Computed values

Y2Pd2O5 (space group P42/m, tetragonal) by r2SCAN shifted to the HSE06 gap -> refractive index at 589 nm (across c) 2.44, refractive index at 589 nm (along c) 2.69
Ag3Bi (space group Pmmn, orthorhombic) by r2SCAN meta-GGA -> energy of formation 0.08 eV per atom
MnAgF6 (space group R-3, rhombohedral) by SevenNet-l3i5 (machine-learned potential) (remark: without LO-TO splitting) -> top optical phonon 488 cm⁻¹
GeSe (space group R-3m), at 600 K by r2SCAN+rVV10 -> frequency below which heat is carried (50%) 46 cm-1, frequency below which heat is carried (90%) 102 cm-1
CuSiAsS (space group R3m), holes by HSE06 + spin-orbit coupling -> Seebeck coefficient at 900 K (doping 1e+18 per cm³) 486 μV/K, Seebeck coefficient at 900 K (doping 1e+19 per cm³) 458 μV/K, Seebeck coefficient at 900 K (doping 1e+20 per cm³) 265 μV/K, Seebeck coefficient at 900 K (doping 1e+21 per cm³) 101 μV/K
Rb2CdNp2Se6 (space group C2/m, monoclinic) by r2SCAN+rVV10 shifted to the HSE06 gap -> theoretical onset above band gap 0.23 eV, onset of direct absorption at 10 per μm 2.67 eV, direct absorption at 589 nm 0.33 per μm, efficiency of an ideal solar cell 0.5 μm thick by direct absorption 16.1 %
brannerite-type MgV2O6 (space group C2/m) by r2SCAN+rVV10 -> mean Bader basin volume (Mg) 4.7 Å³, mean Bader basin volume (V) 7.4 Å³, mean Bader basin volume (O) 15.2 Å³
SrCe3S6 (space group P21/m) by r2SCAN+rVV10 -> magnetisation 0.090 T, spin polarisation at Fermi level 100 %
SrCaHf2O6 (space group Imm2, orthorhombic), p-type carriers by r2SCAN + spin-orbit coupling -> highest power factor over relaxation time (300 K) 22 ×10¹⁰ W/(m K² s), highest power factor over relaxation time (600 K) 42 ×10¹⁰ W/(m K² s), highest power factor over relaxation time (900 K) 50 ×10¹⁰ W/(m K² s)
Ac2NiNpO8 (space group P-1, triclinic) by r2SCAN+U -> electrons per atom (filled shells, Np 6d) 1.6, band centre from the valence band top (filled shells, Np 6d) -3.92 eV, electrons per atom (filled shells, Np 5f) 3.5, band centre from the valence band top (filled shells, Np 5f) -2.45 eV, electrons per atom (filled shells, O 2p) 4.6, band centre from the valence band top (filled shells, O 2p) -2.36 eV
Sr2ThAg2S5 (space group C2/m, monoclinic) by r2SCAN meta-GGA -> volume 24.4 Å³ per atom
Cu2SiS3 (space group Cmc21), P on Si's site by DD-RSH-CAM (remark: further charges may be stable) -> transition level above valence band (+1/-1) 1.15 eV, transition level below conduction band (+1/-1) 1.86 eV
CaIrSn2 (space group Cmcm) by r2SCAN meta-GGA -> density 8.77 g/cm³, energy above competing phases -47 meV/atom, cohesive energy 4.56 eV/atom, states at Fermi level 0.35 per eV per atom
ZrI2Cl (space group Amm2) by rVV10 -> density of states within about 0.4 eV of the Fermi level 0.606 states/eV per atom
a-Ti33.33O66.67 (at.%), Cu(i), mean over sites by HSE06 hybrid DFT (remark: this method failed its lab check; a learned potential made the glass; the carrier often lies away from the defect) -> transition level above valence band (+1/0) 3.49 eV, transition level below conduction band (+1/0) 0.76 eV, transition level above valence band (0/-1) 3.69 eV, transition level below conduction band (0/-1) 0.56 eV
TlH5P2O8 (space group C2/c), holes by r2SCAN + spin-orbit coupling (remark: The holes are so heavy that they may hop rather than move in bands, which the calculation assumes) -> highest power factor over relaxation time (300 K) 5.0 ×10¹⁰ W/(m K² s)
Cu5InGe (space group P4/mmm, tetragonal) by WC -> density of states within about 0.2 eV of the Fermi level 0.342 states/eV per atom
Hf4ZrRh (space group P4/mmm, tetragonal), -0.5% uniaxial strain along [001] by DFT (PBEsol) -> volume 20.0 Å³ per atom
Zr2SiAsTe2 (space group P-4m2) by HSE06+D3(BJ) (remark: without LO-TO splitting) -> top optical phonon 361 cm⁻¹
Tl2TeF (space group C2/m) by r2SCAN+rVV10 shifted to the HSE06 gap -> refractive index at 589 nm (at 36° from c) 3.09, refractive index at 589 nm (at 37° from a) 3.50, refractive index at 589 nm (along b) 3.70
BaPt2S4 (space group P21/m, monoclinic), at 300 K by r2SCAN meta-GGA -> median free path (heat carriers) 28 nm, median speed (heat carriers) 1.8 km/s, median lifetime (heat carriers) 15 ps
SrMgNi8Sn4 (space group I422, tetragonal), Sn-119 Mossbauer data by r2SCAN meta-GGA -> isomer shift against CaSnO3 or SnO2 (Sn) 1.49 mm/s, quadrupole splitting (Sn) -1.12 mm/s, field gradient Vzz (Sn) 12.9 ×10²¹ V/m², field gradient's asymmetry (Sn) 0.57
Co2PdPtNi5 (space group Cm, monoclinic) by BLYP -> density of states within about 0.4 eV of the Fermi level 1.327 states/eV per atom, spin polarisation near the Fermi level -64.07 %, largest spin moment on one atom 1.796 μB
K2ThIrO6 (space group Fm-3m) by r2SCAN meta-GGA -> energy of formation -2.13 eV per atom